According to DFT-PBEsol, IrSbP [P21/c] has a cell volume V (12 atoms) of 220.5 Å³.